DFT results

At the r²SCAN level, SrMg₃Ga (P2₁/m, no. 11) shows an abs(CQ) for Ga of 11.9 MHz and a Ga NQR frequency ν_NQR (highest line) of 6.19 MHz.